Computed values

orthorhombic ordered Ba1.5Sr0.5ZrO4 (Amm2, orthorhombic) by rigid-ion Morse (force field) => unit cell volume 469.2 Å³, number of atoms in the cell 28